First-principles data

When Hf2SeS3 in P-3m1 (at 300 K) is calculated with r2SCAN+rVV10, the κL along a in a single 100 nm grain is 6.2 W/m-K, the b-axis κph within one 100 nm crystallite is 6.2 W/m-K and the grain-interior phonon thermal conductivity parallel to c at 100 nm grain size is 1.1 W/m-K. We ran r2SCAN+rVV10 on CdMgTeSe in R3m, no. 160 (at a temperature of 300 K) and found that its κL along a in a single 100 nm grain is 4.3 W/m-K, its b-axis κph within one 100 nm crystallite is 4.3 W/m-K and its grain-interior phonon thermal conductivity parallel to c at 100 nm grain size is 2.3 W/m-K. When AgAsS in Pnma, no. 62 (at a temperature of 300 K) is calculated with r²SCAN, the κL along a in a single 100 nm grain is 0.50 W/m-K, the b-axis κph within one 100 nm crystallite is 1.4 W/m-K and the grain-interior phonon thermal conductivity parallel to c at 100 nm grain size is 0.60 W/m-K. When FeIn2TeO8 in Cmmm (at 300 K) is calculated with r2SCAN+U, the κL along a in a single 100 nm grain is 9.5 W/m-K, the b-axis κph within one 100 nm crystallite is 6.5 W/m-K and the grain-interior phonon thermal conductivity parallel to c at 100 nm grain size is 8.8 W/m-K. When SnAu2BaSe3S in P1, no. 1 (at a temperature of 300 K) is calculated with r2SCAN+rVV10, the κL along a in a single 100 nm grain is 0.58 W/m-K, the b-axis κph within one 100 nm crystallite is 0.63 W/m-K and the grain-interior phonon thermal conductivity parallel to c at 100 nm grain size is 0.64 W/m-K. When HgMgSe2 in P3m1, no. 156 (at a temperature of 300 K) is calculated with r2SCAN+rVV10, the κL along a in a single 100 nm grain is 1.6 W/m-K, the b-axis κph within one 100 nm crystallite is 1.6 W/m-K and the grain-interior phonon thermal conductivity parallel to c at 100 nm grain size is 0.58 W/m-K. When Rh2Rb3Br9 in P63/mmc, no. 194 (at a temperature of 300 K) is calculated with r2SCAN+rVV10, the κL along a in a single 100 nm grain is 0.32 W/m-K, the b-axis κph within one 100 nm crystallite is 0.32 W/m-K and the grain-interior phonon thermal conductivity parallel to c at 100 nm grain size is 0.35 W/m-K. When MgP in P42/mnm, no. 136 (at a temperature of 300 K) is calculated with r²SCAN, the κL along a in a single 100 nm grain is 6.8 W/m-K, the b-axis κph within one 100 nm crystallite is 6.8 W/m-K and the grain-interior phonon thermal conductivity parallel to c at 100 nm grain size is 7.9 W/m-K. When SnCdSb2 in I-42d, no. 122 (at a temperature of 300 K) is calculated with r2SCAN+rVV10, the κL along a in a single 100 nm grain is 2.3 W/m-K, the b-axis κph within one 100 nm crystallite is 2.3 W/m-K and the grain-interior phonon thermal conductivity parallel to c at 100 nm grain size is 2.2 W/m-K. We ran r²SCAN on PtGaCrO6 in P42nm (at 600 K) (remark: metallic, and in good metals electrons carry most of the heat; the lattice part leaves out scattering by electrons, so may be too high) and found that its κL along a in a single 100 nm grain is 6.2 W/m-K, its b-axis κph within one 100 nm crystallite is 6.2 W/m-K and its grain-interior phonon thermal conductivity parallel to c at 100 nm grain size is 6.7 W/m-K. We ran r²SCAN on MnZnSe2 in P3m1, no. 156 (at a temperature of 300 K) and found that its κL along a in a single 100 nm grain is 5.7 W/m-K, its b-axis κph within one 100 nm crystallite is 5.7 W/m-K and its grain-interior phonon thermal conductivity parallel to c at 100 nm grain size is 5.0 W/m-K. When MgS in R3m, no. 160 (at a temperature of 600 K) is calculated with r²SCAN, the κL along a in a single 100 nm grain is 9.6 W/m-K, the b-axis κph within one 100 nm crystallite is 9.6 W/m-K and the grain-interior phonon thermal conductivity parallel to c at 100 nm grain size is 7.7 W/m-K. We ran r2SCAN+U on Ga2NiGeO6 in C2/c, no. 15 (at a temperature of 600 K) and found that its κL along a in a single 100 nm grain is 4.6 W/m-K, its b-axis κph within one 100 nm crystallite is 5.4 W/m-K and its grain-interior phonon thermal conductivity parallel to c at 100 nm grain size is 7.3 W/m-K. When WCa2O5 in C2, no. 5 (at a temperature of 300 K) is calculated with r²SCAN, the κL along a in a single 100 nm grain is 3.8 W/m-K, the b-axis κph within one 100 nm crystallite is 3.1 W/m-K and the grain-interior phonon thermal conductivity parallel to c at 100 nm grain size is 4.1 W/m-K. We ran r2SCAN+U on FeMnCaF6 in P42nm, no. 102 (at a temperature of 300 K) and found that its κL along a in a single 100 nm grain is 2.8 W/m-K, its b-axis κph within one 100 nm crystallite is 2.8 W/m-K and its grain-interior phonon thermal conductivity parallel to c at 100 nm grain size is 3.6 W/m-K. When scheelite NbLaO4 (at a temperature of 600 K) is calculated with r²SCAN, the κL along a in a single 100 nm grain is 1.9 W/m-K, the b-axis κph within one 100 nm crystallite is 1.9 W/m-K and the grain-interior phonon thermal conductivity parallel to c at 100 nm grain size is 1.6 W/m-K. When MoVAlO7 in Pnma, no. 62 (at a temperature of 300 K) is calculated with r²SCAN, the κL along a in a single 100 nm grain is 1.6 W/m-K, the b-axis κph within one 100 nm crystallite is 4.7 W/m-K and the grain-interior phonon thermal conductivity parallel to c at 100 nm grain size is 1.4 W/m-K. When Pd21Ge8 in I41/a, no. 88 (at a temperature of 300 K) is calculated with r²SCAN (remark: metallic, and in good metals electrons carry most of the heat; the lattice part leaves out scattering by electrons, so may be too high), the κL along a in a single 100 nm grain is 0.82 W/m-K, the b-axis κph within one 100 nm crystallite is 0.82 W/m-K and the grain-interior phonon thermal conductivity parallel to c at 100 nm grain size is 0.76 W/m-K. We ran r2SCAN+rVV10 on BiSr3N in P63/mmc, no. 194 (at a temperature of 300 K) and found that its κL along a in a single 100 nm grain is 1.3 W/m-K, its b-axis κph within one 100 nm crystallite is 1.3 W/m-K and its grain-interior phonon thermal conductivity parallel to c at 100 nm grain size is 5.5 W/m-K. We ran r²SCAN on PdAs2O6 in P-31m, no. 162 (at a temperature of 600 K) and found that its κL along a in a single 100 nm grain is 8.1 W/m-K, its b-axis κph within one 100 nm crystallite is 8.1 W/m-K and its grain-interior phonon thermal conductivity parallel to c at 100 nm grain size is 4.1 W/m-K. When KDyS2 in R-3m (at 600 K) is calculated with r2SCAN+rVV10, the κL along a in a single 100 nm grain is 2.4 W/m-K, the b-axis κph within one 100 nm crystallite is 2.4 W/m-K and the grain-interior phonon thermal conductivity parallel to c at 100 nm grain size is 0.99 W/m-K. When SnAg2BaS4 in I222, no. 23 (at a temperature of 300 K) is calculated with r²SCAN, the κL along a in a single 100 nm grain is 0.66 W/m-K, the b-axis κph within one 100 nm crystallite is 0.44 W/m-K and the grain-interior phonon thermal conductivity parallel to c at 100 nm grain size is 0.48 W/m-K. We ran r²SCAN on HfLa2Se5 in Pnma, no. 62 (at a temperature of 600 K) and found that its κL along a in a single 100 nm grain is 0.55 W/m-K, its b-axis κph within one 100 nm crystallite is 0.89 W/m-K and its grain-interior phonon thermal conductivity parallel to c at 100 nm grain size is 0.72 W/m-K. We ran r²SCAN on SrPdP2O8 in C2/c, no. 15 (at a temperature of 600 K) and found that its κL along a in a single 100 nm grain is 1.2 W/m-K, its b-axis κph within one 100 nm crystallite is 2.3 W/m-K and its grain-interior phonon thermal conductivity parallel to c at 100 nm grain size is 1.5 W/m-K.